AuHg2InTe4 (I-42m)
functional: r2SCAN
softest optical mode frequency at q = 0 (negative if unstable): 17.34 cm^-1
average linear thermal expansion coefficient at 300 K: 6.904 ppm/K
Grüneisen parameter at 300 K: 0.772
heat capacity C_p at 300 K: 196.56 J/(mol K)
absolute entropy at 298.15 K: 418.00 J/(mol K)

tetragonal YZrRu2 (P4/mmm, #123)
functional: r2SCAN
energy above the convex hull: 47 meV per atom
E_coh per atom: 6.10 eV/atom
N(E_F): 0.38 per eV per atom
band-structure Sommerfeld coefficient γ_band: 3.56 mJ/(mol K²)
calculated density: 8.67 g/cc

monoclinic LiAuI4 (P2_1/c, #14)
functional: r2SCAN+rVV10
constant-volume heat capacity at 50 K: 82.2 J/(mol K)
constant-volume heat capacity at 100 K: 120.6 J/(mol K)
constant-volume heat capacity at 200 K: 141.0 J/(mol K)
constant-volume heat capacity at 298 K: 145.8 J/(mol K)
constant-volume heat capacity at 600 K: 148.8 J/(mol K)
constant-volume heat capacity at 1000 K: 149.4 J/(mol K)

tetragonal TiPt5Zn2 (I4/mmm, #139)
functional: r2SCAN
energy above the convex hull: 30 meV per atom
E_coh per atom: 5.25 eV/atom
N(E_F): 0.50 per eV per atom
band-structure Sommerfeld coefficient γ_band: 9.52 mJ/(mol K²)
calculated density: 16.35 g/cc
E_form (SOC): -0.721 eV/atom

hexagonal NbMnGe (P-62m, #189)
functional: r2SCAN
phonon entropy S_ph(50 K): 5.1 J/(mol K)
phonon entropy S_ph(100 K): 24.0 J/(mol K)
phonon entropy S_ph(200 K): 60.9 J/(mol K)
phonon entropy S_ph(298 K): 87.6 J/(mol K)
phonon entropy S_ph(600 K): 137.7 J/(mol K)
phonon entropy S_ph(1000 K): 175.5 J/(mol K)

amorphous Zr50N40W10
functional: r2SCAN
remark: a learned potential made the glass; some cells are partly ordered
N(E_F): 0.42 per eV per atom
unrenormalized Sommerfeld coefficient γ: 1.18 ×10⁻⁴ k_B/K per atom

cubic V4AlSe8 (F-43m, #216)
functional: PBEsol+DMFT
γ_el: 69.36 mJ/(mol K²)

tetragonal NbAgGe2 (P4/nmm, #129)
functional: PBEsol+DMFT
γ_el: 3.880 mJ/(mol K²)

monoclinic Y2Pd2Al3 (C2/m, #12)
functional: r2SCAN
energy above the convex hull: 40 meV per atom
E_coh per atom: 4.72 eV/atom
N(E_F): 0.57 per eV per atom
band-structure Sommerfeld coefficient γ_band: 9.45 mJ/(mol K²)
calculated density: 5.76 g/cc

monoclinic La5Au (Cm, #8)
functional: r2SCAN
energy above the convex hull: 42 meV per atom
E_coh per atom: 4.12 eV/atom
N(E_F): 1.05 per eV per atom
band-structure Sommerfeld coefficient γ_band: 14.88 mJ/(mol K²)
calculated density: 7.12 g/cc
E_form (SOC): -0.280 eV/atom

monoclinic Nb3S3SeTe2 (Cm, #8)
functional: PBEsol+DMFT
γ_el: 22.509 mJ/(mol K²)

rhombohedral Mn5Co2 (R-3m, #166)
functional: r2SCAN
energy above the convex hull: 65 meV per atom
E_coh per atom: 3.79 eV/atom
N(E_F): 0.49 per eV per atom
band-structure Sommerfeld coefficient γ_band: 8.12 mJ/(mol K²)
calculated density: 7.31 g/cc

Ca5Ag4Al (P4/mmm)
functional: r2SCAN
energy above the convex hull: 42 meV per atom
E_coh per atom: 2.81 eV/atom
N(E_F): 0.63 per eV per atom
band-structure Sommerfeld coefficient γ_band: 15.0 mJ/(mol K²)
calculated density: 4.35 g/cc

CoAlSi (F-43m)
functional: r2SCAN
energy above the convex hull: 106 meV per atom
E_coh per atom: 4.65 eV/atom
N(E_F): 0.62 per eV per atom
band-structure Sommerfeld coefficient γ_band: 4.41 mJ/(mol K²)
calculated density: 4.67 g/cc

Y8Ge5P (I-4)
functional: r2SCAN
energy above the convex hull: 34 meV per atom
E_coh per atom: 5.07 eV/atom
N(E_F): 0.76 per eV per atom
band-structure Sommerfeld coefficient γ_band: 25.1 mJ/(mol K²)
calculated density: 5.40 g/cc

orthorhombic LaAgMgSe3 (Pnma, #62)
functional: PET-MAD, harmonic, on a structure that the potential relaxed and DFT didn't
upper-to-lower edge frequency ratio of the lowest phonon band gap (machine-learning potential, 1 if no gap): 1
vibrational zero-point energy calculated with a machine learning force field: 23.4 meV per atom
vibrational entropy at 298 K by a learned potential: 244.2 J/(mol K)